Computed values

Calculations on the (100) surface plane of TaNbSn in I4mm (film thickness 3.5 Å) with PBEsol+DMFT yield a γ of 6.144 mJ/(mol K²). With PBEsol+DMFT, we obtain for Nb3C2 in P4/mbm a γ of 5.755 mJ/(mol K²). Calculations on SnV2S2Se4 in C2/m with PBEsol+DMFT yield a γ of 17.451 mJ/(mol K²). With PBEsol+DMFT, we obtain for Ca2FeCo3Si2P2 in C2 a γ of 17.84 mJ/(mol K²). Calculations on a two-dimensional (2D) nanosheet of VSe2 in P-6m2 (layer count 2) with PBEsol+DMFT yield a γ of 14.751 mJ/(mol K²). With PBEsol+DMFT, we obtain for CoNiC2 in Pm a γ of 10.396 mJ/(mol K²). With PBEsol+DMFT, we obtain for HfCo2Ga in Pm-3m a γ of 12.008 mJ/(mol K²). With PBEsol+DMFT, we obtain for LiRuSb2O6 in R3 (with the lattice vectors of LiRuBi2O6) a γ of 11.61 mJ/(mol K²). Calculations on Nb2Mn3Ge in P63/mmc with PBEsol+DMFT yield a γ of 81.06 mJ/(mol K²). With PBEsol+DMFT, we obtain for YCo2BSi in I4mm a γ of 6.175 mJ/(mol K²). Calculations on CuCN2 in Cmcm (with the lattice vectors of NiCN2) with PBEsol+DMFT yield a γ of 5.368 mJ/(mol K²). With PBEsol+DMFT, we obtain for CaNbB4 in P6/mmm a γ of 4.836 mJ/(mol K²). With PBEsol+DMFT, we obtain for Ru2PtIn in I4/mmm a γ of 11.148 mJ/(mol K²). With PBEsol+DMFT, we obtain for Ti3Fe2Ga3 in P-62m a γ of 17.736 mJ/(mol K²). Calculations on Mo2Co4PtGeSi4 in I4mm with PBEsol+DMFT yield a γ of 41.08 mJ/(mol K²). Calculations on Ta3Co7NiAl in P3m1 with PBEsol+DMFT yield a γ of 77.54 mJ/(mol K²).